First-principles data

Ti2V2W3Zn [P4mm] by DFT (r2SCAN) => unit cell volume 121.2 Å³, number of formula units Z 1
Pd2AuHg [Fm-3m] by SevenNet-l3i5 (machine-learned potential) => unit cell volume (Z = 4) 279.8 Å³
HfSi2N4 [I-42d] by MACE-MPA-0 (machine-learned potential) => unit cell volume (28 atoms) 293.5 Å³
Pb2InO3F [P4/nmm] by DFT-PBEsol => unit cell volume (Z = 2) 223.1 Å³, volume per atom 15.94 Å³
TeS2 (tellurium disulfide) [C2] by r2SCAN+D3(BJ)-ATM+SOC => unit cell volume (Z = 2) 165.1 Å³
MgCdHg2S4 [Pm] by r2SCAN+D3(BJ)-ATM => unit cell volume 197.5 Å³, number of atoms in the cell 8
NaBiO2 [Cc] by HSE06+D3 => unit cell volume 234.2 Å³, number of formula units Z 4, volume per atom 14.64 Å³
Sr2PdHgO4 [P4/mmm] by SevenNet-0 (machine-learned potential) => unit cell volume (Z = 1) 151.0 Å³, volume per atom 18.88 Å³
Ag4OBrI [I4mm] by SevenNet-l3i5 (machine-learned potential) => unit cell volume (Z = 2) 309.4 Å³
TaNbS2Se2 [P3m1] by rVV10 => unit cell volume 129.4 Å³, number of formula units Z 1
Ba2AgZnN [P21/m] by r2SCAN+rVV10 => unit cell volume (10 atoms) 269.8 Å³
Mg3S2Se [P-4m2] by DFT-PBEsol => unit cell volume (Z = 2) 284.1 Å³
Cs2Sn2Br2Cl3I [Amm2] by hybrid DFT (HSE06) => unit cell volume 795.7 Å³, number of formula units Z 2, volume per atom 39.78 Å³
Ga2Al5IrO12 [R3] by hybrid DFT (HSE06) => unit cell volume (hexagonal axes, Z = 3) 544.2 Å³
Mg2AsN3 [Cmc21] by DFT (LDA) => unit cell volume 281.8 Å³, number of formula units Z 4
V6RhSi [Pm-3] by DFT (r2SCAN) => unit cell volume 104.6 Å³, number of atoms in the cell 8, volume per atom 13.08 Å³
tetragonal Mn3Ge [I4/mmm] by DFT (r2SCAN) => unit cell volume 102.7 Å³, number of formula units Z 2, volume per atom 12.84 Å³
RaHfTe3 [Pnma] by r2SCAN+rVV10 => unit cell volume 692.4 Å³, number of formula units Z 4, volume per atom 34.62 Å³
YVCo3 [Pmmn] by DFT (r2SCAN) => unit cell volume (Z = 14) 1075 Å³
Ba3CaFe2O9 [P-3m1] by HISS => unit cell volume 193.9 Å³, number of atoms in the cell 15
Ba3MnSb2O9 [C2/c] by r2SCAN+U => unit cell volume (60 atoms) 886.2 Å³
Na3Y3Se5S [Cm] by CHGNet 0.3.0 (machine-learned potential) => unit cell volume 615.3 Å³, number of formula units Z 2, volume per atom 25.64 Å³
YSc2InN4 [P2/m] by DFT-PBE => unit cell volume (8 atoms) 102.0 Å³
In2GaSb3 [P3m1] by r2SCAN+D4 => unit cell volume 196.3 Å³, number of atoms in the cell 6
LiAlW2O8 [P2] by PET-OMAD-S (machine-learned potential) => unit cell volume 123.1 Å³, number of formula units Z 1
Pd2Ta5Mo2N6 [P3m1] by r2SCAN+rVV10 => unit cell volume 173.2 Å³, number of formula units Z 1
CsRbAuI [F-43m] by hybrid DFT (HSE06) => unit cell volume (Z = 4) 705.2 Å³
delafossite CuRhO2 [R-3m] by r2SCAN+U => unit cell volume (hexagonal axes) 140.9 Å³, number of atoms in the cell 12, volume per atom 11.74 Å³
TiAl2 [Fm-3m] by DFT-PBE => unit cell volume (12 atoms) 239.1 Å³, volume per atom 19.93 Å³
VGa3 [I4/mmm] by DFT (r2SCAN) => unit cell volume 115.1 Å³, number of formula units Z 2, volume per atom 14.38 Å³
Dy6Co2In [Immm] by DFT-PBE => unit cell volume 898.9 Å³, number of formula units Z 4, volume per atom 24.97 Å³
rock-salt zinc telluride [Fm-3m] by DFT-PBEsol => unit cell volume 181.0 Å³, number of atoms in the cell 8